Computed values

compound & symmetry & theory & Eg (DMFT, paramagnetic) [eV] & max. local √⟨m_z²⟩ (DMFT) [μB] & maximum persistent local moment μ_loc (one Cartesian component, paramagnetic DMFT) [μB] \\
\hline
AlCo6Fe5 & Immm & PBEsol+DMFT at 600 K with a fixed double counting, paramagnetic & 0.0 & 2.72 & 2.48 \\